DFT results

crystal; space group; system; functional; result; lab value
Ca3PtSn5; P-62m; -; DFT (r2SCAN); "width of hyperbolic range 0.00 eV; mean interband ε2 from 800 to 2500 nm 28"; -
Cs3ScU2Te6; C2/m; -; r2SCAN+rVV10; net moment 0.5 μB/atom; -
NaCoVSe3; P21/m; -; hybrid DFT (HSE06); calculated band gap 0.5 eV; -
Ba2SrIn2As4; C2/m; -; r2SCAN and r2SCAN+rVV10; "electronic permittivity 10.5; ionic permittivity 9.95; refractive index 3.25; birefringence 0.401; reflectance below the gap 0.280; electronic polarisability 48.8 Å³ per formula unit"; -
BiF5; I4/m; -; r2SCAN+rVV10; "shear modulus 21.5 GPa; Young's modulus 52.4 GPa; Poisson ratio 0.22; density 5.99 g/cm³; hydrostatic bulk modulus 22.1 GPa; universal anisotropy index 5.2"; density 5.4 g/cm³ (tetragonal)
YAg4Ga; F-43m; -; DFT-PBEsol; bulk modulus 98 GPa; -
Ca2In9Sn; P4/mmm; -; DFT (r2SCAN); volume 26 Å³/atom; -
Rb2MgI4; Pnma; no spin; r2SCAN+rVV10; volume 45 Å³/atom; -